{"compound": "Pt5 Pu1", "space_group": "No. 191", "method": "DFT-r2SCAN", "formation enthalpy [eV/atom]": -0.7, "measured": "Pt5 Pu1 (phase not stated): formation enthalpy = -0.457 eV/atom (298 K, Knudsen effusion mass spectrometry)"}
{"compound": "CrMnGaN", "space_group": "P-3m1", "method": "DFT-r2SCAN", "mean atoms-in-molecules (AIM) charge on Cr [e]": 1.06, "mean atoms-in-molecules (AIM) charge on Mn [e]": 0.95, "mean atoms-in-molecules (AIM) charge on Ga [e]": -0.44, "mean atoms-in-molecules (AIM) charge on N [e]": -1.56}
{"compound": "Cd1 Mg2 O4 Zn1", "space_group": "No. 156", "method": "PET-OMat-S (machine-learned potential)", "wavenumber of the lowest-lying optical phonon at the Brillouin zone centre (negative if imaginary) [cm-1]": 59.03, "average lattice thermal conductivity at 300 K [W/(m·K)]": 19.75, "κ_L perpendicular to c at 300 K [W/(m·K)]": 25.55, "c-axis phonon thermal conductivity κ_ph at T = 300 K [W/(m·K)]": 8.174, "average κ_L at 300 K (isotopically pure) [W/(m·K)]": 21.11}
{"compound": "Ba1 Sr4 Zn2", "space_group": "No. 65", "method": "DFT-r2SCAN", "energy above hull (E_hull) [meV/atom]": 101, "cohesive energy [eV/atom]": 1.76, "volumetric mass density [g/cc]": 3.47}
{"compound": "Hf3 S5 Se3 Ti1", "space_group": "No. 8", "method": "PET-MAD-S 1.6+D3(BJ) (machine-learned potential)", "volume per atom [Å3/atom]": 22}
{"compound": "B6 O13 Zn4", "space_group": "No. 217", "system": "substitutional C on the O site, position 2a, x/a = 0, y/b = 0, z/c = 0", "method": "r2SCAN with HSE06 band edges", "(3+/2+) charge transition level above the VBM [eV]": 1.25, "(3+/2+) charge transition level below the CBM [eV]": 4.23, "(2+/0) charge transition level above the VBM [eV]": 1.61, "(2+/0) charge transition level below the CBM [eV]": 3.87, "(−/2−) charge transition level above the VBM [eV]": 4.26, "(−/2−) charge transition level below the CBM [eV]": 1.22}
{"compound": "PdTe0.5Sb0.5", "space_group": "P63/mmc", "system": "random alloy", "method": "DFT-r2SCAN", "mixing energy [meV/atom]": 0.6, "enthalpic interaction parameter [eV per shared site]": 0.005, "volumetric mass density [g/cc]": 9.03, "excess volume over the linear Vegard interpolation between end members [%]": 0.3}
{"compound": "O6 Sb1 Sc1 Ti1", "space_group": "No. 163", "system": "substitutional Al on the Ti site", "method": "r2SCAN with HSE06 band edges", "remark": "further charges may be stable", "zero-phonon transition energy for electron capture by the q = 0 defect [eV]": 3.27, "d_FC (electron capture, initial charge state 0) [eV]": 1.22, "⟨ħω⟩ (e⁻ capture, initial q = 0) [meV]": 61, "Huang–Rhys factor S (lower bound, electron capture, q = 0)": 20.1, "classical NMP barrier (e⁻ capture, initial charge state 0) [eV]": 0.86, "E_em (radiative e⁻ capture, initial charge 0) [eV]": 2.05}